Calculated properties

With DFT (LDA), we obtain for cubic Cl<sub>2</sub>Cu in No. 225 a conventional cell volume of 214.1 Å³ and a number of formula units Z of 4. Calculations on rhombohedral GeIn<sub>2</sub>Te<sub>4</sub> in No. 166 with PET-MAD-S 1.6 (machine-learned potential) yield a unit cell volume (hexagonal axes) of 625.5 Å³, a number of formula units Z of 3 and a volume per atom of 29.79 Å³. With DFT-r2SCAN, we obtain for Y3LuNi4Sb4 in P-43m a unit cell volume (Z = 1) of 250.6 Å³. With DFT-HSE06, we obtain for tetragonal BaO<sub>4</sub>W a cell volume (Z = 4) of 407.4 Å³. Calculations on AgCuHgSiSe4 in I-4 with DFT-HSE06 yield a volume of the conventional unit cell (Z = 2) of 388.8 Å³. With DFT-r2SCAN, we obtain for AuZn8Ga2 in C2/m a unit cell volume of 354.2 Å³ and a number of atoms in the cell of 22. Calculations on rhombohedral ordered Cd<sub>0.8</sub>Hg<sub>0.2</sub>Se<sub>0.2</sub>Te<sub>0.8</sub> in No. 160 with DFT-PBEsol yield a cell volume (hexagonal axes) of 989.3 Å³ and a number of atoms in the cell of 30. Calculations on rhombohedral Bi<sub>2</sub>Te<sub>3</sub> with B3LYP (remark: it relaxed far from the starting structure) yield a unit-cell volume (hexagonal axes) of 770.7 Å³ and a number of atoms in the cell of 15.